First-principles data

Task: estimate the DFT (r2SCAN) result for Sr2La2MgRuO8 (space group P-1).
Answer: relative change in magnetic moment per unit volumetric strain, (dM/M)/(dV/V) 0.45 and bulk modulus (K) 132 GPa

Q: What does HSE06+SOC give for electrons in Li3Sc(BO3)2 (space group P21/c)?
A: The thermopower at 300 K for a doping level of 1e+18 cm⁻³ is -602 μV/K, the thermopower at 300 K for a doping level of 1e+19 cm⁻³ is -406 μV/K, the thermopower at 300 K for a doping level of 1e+20 cm⁻³ is -225 μV/K and the thermopower at 300 K for a doping level of 1e+21 cm⁻³ is -91 μV/K.

Task: estimate the hybrid DFT (HSE06) result for TlTiSbO4 (space group P21/m).
Answer: calculated E_gap 4.16 eV

Task: estimate the DFT (r2SCAN) result for intermetallic Ni2RhCu6 (space group P-6m2).
Answer: magnetic moment 0.00 μB per atom

Q: What does r2SCAN+U give for K2MgPu3O12 (potassium magnesium plutonium oxide) (space group P-1)?
A: The average volume per atom is 17.1 Å3/atom.

Q: What does PET-OMat-S (machine-learned potential) give for Ta6CN5 (space group R32) (remark: without LO-TO splitting)?
A: The highest Γ-point phonon frequency is 689 1/cm.

Q: What does DFT (r2SCAN) give for LiCl·H2O (space group Cmcm)?
A: The conduction-band density-of-states effective mass is 0.48 m0, the 300 K effective density of conduction-band states N_C is 8.3e+18 cm⁻³, the energy of the next conduction band above the lowest one is 1.87 eV, the hole effective mass is 2.5 m0, the m_h* (DOS) is 6.3 m0 and the N_v at 300 K is 4e+20 cm⁻³.

Task: estimate the SCAN+rVV10 result for Ga2AlSb2P (space group Imm2).
Answer: E_f -0.25 eV per atom

Q: What does r2SCAN+rVV10 give for TlHg3Cd3SnAs3Se12 (space group R3)?
A: The E_f is -0.36 eV per atom.

Task: estimate the DFT (r2SCAN) result for the (110) surface of K2Mo3Te4 (potassium molybdenum telluride) (space group Pm-3m).
Answer: surface energy per unit area 0.18 J m-2

Q: What does DFT (r2SCAN) give for intermetallic Ba2Ag5Ga4 (space group Fmmm)?
A: The per-atom electron population of the occupied Ga(4p) states is 2.6 and the mean energy of the filled gallium 4p states measured from the Fermi level is -2.54 eV.

Task: estimate the hybrid DFT (HSE06) result for Cu3PSe3S (space group Cm).
Answer: magnetic moment 0.00 μB per atom

Q: What does DFT (r2SCAN) give for the (01-12) surface of GeSeS2 (space group R-3)?
A: The surface energy per unit area is 0.27 J m-2.

Q: What does hybrid DFT (HSE06) give for ZnAs6 (zinc arsenide) (space group Cm)?
A: The E_f is -0.04 eV per atom.

Task: estimate the hybrid DFT (HSE06) result for NaCoCl4 (sodium cobalt chloride) (space group P-1).
Answer: calculated E_gap 2.31 eV

Q: What does r2SCAN+D3(BJ) give for ZrSn2S4Se2 (space group Cm)?
A: The lattice parameter a is 13.65 angstrom, the cell parameter along the b axis is 3.717 angstrom, the length of lattice vector c is 8.958 angstrom, the volumetric mass density is 4.660 g/cm^3, the mean nearest-neighbour (NN) spacing is 2.576 angstrom and the β (conventional cell) is 105.4 °.